Simulation summary

At the r2SCAN+rVV10 level, magnesium metal (P2/m) shows a density ρ of 1.64 g/cc, an E_hull (compound itself excluded from the hull) of 60 meV atom⁻¹, an atomization energy per atom of 1.76 eV/atom and a density of states at the Fermi level of 0.36 per eV per atom. Measurements on Mg (P63/mmc) find a density of 1.74 g/cm³ (cast). Measurements on Mg (hexagonal, P63/mmc) find a cohesive energy of 1.51 eV per atom.
At the r2SCAN level, V2O (P-3m1) shows a D(E) averaged from about 0.2 eV below to about 0.2 eV above E_F of 0.650 states/eV per atom and a Fermi velocity averaged over the Fermi surface of 2.601 10⁵ m/s.
At the r2SCAN level, the (10-11) surface of YHfPd6 (P63/mmc) shows a γ_surf of 1.79 J m-2.
At the r2SCAN level, a (111) slab of ScAu2Zn (Fm-3m) shows a γ_surf of 1.21 J m-2.
According to r2SCAN+rVV10, Rb2NaTl3I6 (C2/m) has a magnitude of the Na quadrupole coupling constant of 0.578 MHz and a highest nuclear quadrupole resonance frequency of sodium of 0.300 MHz.
According to r2SCAN+rVV10 shifted to the HSE06 gap, Zn4(P2Se6)3 (C2/m) has a theoretical onset–gap separation (E_onset − E_gap) of 0.42 eV, a direct-transition absorption onset at α = 10 × 10⁴ cm⁻¹ of 2.89 eV, a direct-transition absorption coefficient α(589 nm) of 0.41 per μm and an ideal solar cell efficiency for a 0.5 μm thick absorber with direct absorption only of 15.7 %.
At the HSE06 level, Ir8AgAu (P2/m) shows a D(E) averaged from about 0.2 eV below to about 0.2 eV above E_F of 0.745 states/eV per atom, a Voigt–Reuss–Hill shear modulus of 141.1 GPa, a VRH Young's modulus of 367.0 GPa, a Hill-averaged Poisson ratio of 0.300, a longitudinal sound velocity v_l (polycrystalline) of 4.849 km s⁻¹ and a transverse wave speed c_T in a polycrystalline solid of 2.592 km s⁻¹.
At the LDA level, RuCuGa2 (P4/mmm) shows a D(E) averaged from about 0.2 eV below to about 0.2 eV above E_F of 0.496 states/eV per atom.